r²SCAN gives SmTlPb2 [P4/mmm, #123] a unit-cell volume of 227.8 Å³, a number of formula units Z of 2 and a volume per atom of 28.48 Å³.